Simulation summary

| Formula | Space group | Case | Method | Remark | Valence band maximum below the vacuum level [eV] |
|---|---|---|---|---|---|
| WMoSSe3 | - | neutral Se vacancy (VSe) (site 2 of 3) in a sheet, 36-atom cell | optB88-vdW | doubtful | 5.77 |
| BaMo2F8 (barium molybdenum fluoride) | Immm, No. 71 | (010) face, 4.2 Å film | WC | not the ground state | 4.73 |
| GeSe2 | Ibam | (100) surface, ending in Se over Ge, from the bulk band edges | HSE | - | 6.33 |
| Ca2V2O7 (calcium pyrovanadate) | P-1, No. 2 | (100) face | r²SCAN | - | 7.08 |
| Mg7NiO8 (magnesium nickel oxide) | P4/mmm, No. 123 | (201) face, terminated by a half-occupied layer of Mg2O2 over Mg2O2 and MgNiO2, from the bulk band edges | HSE | - | 5.78 |
| ZrCoBi | F-43m | (110) surface, ending in ZrCoBi over ZrCoBi, from the bulk band edges | HSE | - | 4.32 |
| In3AsSe3 | Cm | (010) surface | r²SCAN | - | 5.51 |
| ordered Ge0.4Si0.6 | C2/c, No. 15 | (110) face, 14.0 Å film, hydrogen-capped | HSEsol | - | 4.95 |
| La2NCl3 | Ibam, No. 72 | (011) face, terminated by La over Cl, from the bulk band edges | HSE | - | 5.43 |
| Bi2InS4Cl | C2/m, No. 12 | (010) face, 9.7 Å film | GGA-PBEsol | - | 5.76 |
| In2F3 (indium fluoride) | C2/m, No. 12 | (110) face, terminated by F over In, from the bulk band edges | r²SCAN | - | 4.96 |
| Co3InSnS2 | R-3m | (01-12) surface, ending in S over 2 Co, from the bulk band edges | r²SCAN | - | 5.32 |
| HfSn3S5Se3 | Pm, No. 6 | 2D form, 1 layer | rVV10 | - | 6.12 |
| NaLaNiWO6 | P2_1/m, No. 11 | (100) face, terminated by 2 O over O and LaNiW, from the bulk band edges | HSE | - | 7.32 |
| C4H6AgN3 | I-42d, No. 122 | (100) face, terminated by 2 H over NH2 (out of C2NH2), 2 C, 2 C (out of C2NH2) and 2 H, from the bulk band edges | r²SCAN+rVV10 | - | 5.62 |
| CuCo3(PO4)4 | Pm, No. 6 | (010) face, terminated by 2 O over Co2P2O4, 2 O and 2 O, from the bulk band edges | HSE | - | 9.50 |